Formula  Space group  Method  Result
InMoZr2  Fm-3m  r²SCAN  surface energy of the lowest termination of the easiest face 1.27 J/m²; work function of the lowest termination of the easiest face 4.37 eV
L12 NiPt3  Pm-3m  r²SCAN  surface energy of the lowest termination of the easiest face 1.45 J/m²; work function of the lowest termination of the easiest face 5.62 eV; share of Pt in the easiest face as seen from above 100 %
Zr2InN  P63/mmc  r²SCAN  surface energy of the lowest termination of the easiest face 1.47 J/m²; work function of the lowest termination of the easiest face 3.68 eV